Computed values

Formula; Symmetry; Theory; Result
ZnInGaTe₂S₂; C2; r2SCAN+rVV10 shifted to the HSE06 gap; "n (E ∥ b, λ = 589 nm) 2.89; n at 589 nm along the indicatrix axis 20° from the crystallographic c axis 2.98; 589 nm refractive index along an indicatrix axis inclined at 64° to a 3.06"
K₃Pm₂TmSe₆; C2/m; r2SCAN+rVV10 shifted to the HSE06 gap; "RI (λ = 589 nm, ⊥ ab plane) 2.31; n (E ∥ b, λ = 589 nm) 2.50; refractive index n_a at 589 nm 2.50"
TlTcH₂Br₈; C2/m; r2SCAN+rVV10 shifted to the HSE06 gap; "RI at 589 nm (along c) 1.12; n (E ∥ b, λ = 589 nm) 2.36; RI (589 nm, ⊥ bc plane) 2.54"
CuScSnTe3; Cmcm; r2SCAN+rVV10 shifted to the HSE06 gap; "refractive index n_a at 589 nm 6.01; n (E ∥ b, λ = 589 nm) 5.59; RI at 589 nm (along c) 5.27"